DFT results

According to HSE06, MgHgS2 [C2/m] has a total magnetic moment per atom of 0.00 μ_B/atom.
At the r2SCAN level, UCr₄Se₈ [R3̄m] shows a total magnetic moment per atom of 1.08 μ_B/atom.
According to r2SCAN, AlMoGe [P3₂12] has a total magnetic moment per atom of 0.00 μ_B/atom.
At the r²SCAN+rVV10 level, RhTc2O8 [C2/m] shows a total magnetic moment per atom of 0.00 μ_B/atom.
At the r2SCAN level, ZnCuRhMn [I4̄m2] shows a total magnetic moment per atom of 0.00 μ_B/atom.
At the HSE06 level, Co3Ni [Pm-3m] (at 4.5 GPa) shows a total magnetic moment per atom of 1.54 μ_B/atom.
According to LDA, Mn₃ZnTe₄ [R3m] (remark: not the ground state) has a total magnetic moment per atom of 1.84 μ_B/atom.
At the r²SCAN+rVV10 level, rock-salt AgCl [Fm-3m] shows a total magnetic moment per atom of 0.00 μ_B/atom.
According to r²SCAN+U, Nb₂CeCsO₇ [P4/mmm] has a total magnetic moment per atom of 0.00 μ_B/atom.
According to r2SCAN, NiCoFeV [Pmmm] has a total magnetic moment per atom of 0.47 μ_B/atom.
At the r2SCAN level, Hf6C5O [C2/m] shows a total magnetic moment per atom of 0.00 μ_B/atom.
According to r²SCAN+U, MoK₃O₄ [Pnma] (remark: the magnetic order is undecided) has a total magnetic moment per atom of 0.12 μ_B/atom.